Simulation summary

Crystal, Symmetry, System, Theory, Result
TlIn2F7, Cmmm, -, r²SCAN, DOS effective mass md* of the conduction band 2.8 m₀; effective density of states at the conduction band edge at 300 K 1.2e+20 cm⁻³; spacing of the two lowest CBs 1.55 eV; hole effective mass mh* 4.9 m₀; mdh* 5.8 m₀; valence-band effective DOS at 300 K 3.5e+20 cm⁻³
monoclinic BeSn2F6, C2/c, -, HSE, computed min. direct gap 5.36 eV; computed band gap in the presence of spin-orbit coupling 5.22 eV; computed minimum direct band gap with spin-orbit coupling 5.33 eV
monoclinic UBr3Cl, C2/m, -, r2SCAN+rVV10, magnitude of the U spin magnetic moment with spin-orbit coupling 1.81 Bohr magnetons; spin contribution to the total magnetic moment with SOC 1.91 μB per formula unit
rhombohedral MgCd5S6, R3, "F_i[0] center, 24-atom simulation cell", GGA-PBEsol, computed maximum gap around the Fermi energy 1.496 eV; computed energy gap between occupied and unoccupied states 0.000 eV
tetragonal Cs2SeI4, I4/mmm, +1.5% (001) biaxial strain, GGA-PBEsol, low-frequency dielectric constant 7.1
tetragonal Ca2NiPdN, P4/mmm, -, r²SCAN, elastic constant C11 141 GPa; elastic constant C12 36.1 GPa; elastic constant C13 44.2 GPa; elastic constant C33 295 GPa; elastic constant C44 30.8 GPa; elastic constant C66 39.1 GPa
tetragonal KAgC2, P4/mmm, -, r²SCAN, main component Vzz of the EFG tensor at C -4.68 ×10²¹ V/m²; EFG asymmetry parameter η at the C site 0.00
Ba2La2Sb2O, I4/mmm, -, r2SCAN+rVV10, ħω_p 2.31 eV; Fermi-surface rms average of vF 3.17 ×10⁵ m/s; electrical resistivity times electron MFP 33.8 ×10⁻¹⁶ Ω m²; minimum unscreened plasma frequency 1.09 eV; plasma frequency along the direction where it is highest 2.72 eV; ρλ product along the best axis 25.1 ×10⁻¹⁶ Ω m²
tetragonal Ta4Mo, I4/m, -, r²SCAN, "ε″ (interband, 0.5 eV) 93; ε″ (interband, 0.75 eV) 47; ε″ (interband, 1 eV) 38; ε″ (interband, 1.25 eV) 24; ε″ (interband, 1.5 eV) 17; ε″ (interband, 2 eV) 17"
monoclinic La4PtN2Te2, C2/m, -, r2SCAN+rVV10, DOS effective mass md* of the conduction band 1.6 m₀; effective density of states at the conduction band edge at 300 K 5e+19 cm⁻³; spacing of the two lowest CBs 0.85 eV; hole effective mass mh* 0.86 m₀; mdh* 1.8 m₀; valence-band effective DOS at 300 K 6.1e+19 cm⁻³
tetragonal Ca2Mg2GeSi, P4mm, "V_Ca center, Wyckoff site 1a, (x, y, z) = (0, 0, 0), atomic chemical potentials minimizing the defect formation energy", r2SCAN with HSE06 band edges, defect formation energy E^f for a mid-gap Fermi level 1.04 eV
cubic HfIrCu4, F-43m, "Co_Ir center, 1 out of 4", HSE, ΔE_sub 0.58 eV
rhombohedral Ba2NiCu, R3m, "(11-20) slab, 8.6 Å thick", r²SCAN, work function 2.41 eV
tetragonal AgMgCdInTe4, I-4, "light: sun, lifetime: 1, gap: HSE06, bands: semilocal", "a photovoltaic cell's simulation (drift-diffusion, with HSE06's gap and AMSET on r2SCAN's bands)", photovoltaic efficiency η in sunlight 18.1 %; open-circuit photovoltage under sunlight 0.75 V; Jsc/Pin under sunlight 310 mA/W; FF under sunlight 78 %
monoclinic CuCrTiS4, P2, -, HSE, computed min. direct gap 1.10 eV
tetragonal Fe2RuZnN, P4/mmm, -, r²SCAN, magnetization M 0.00 Bohr magnetons per atom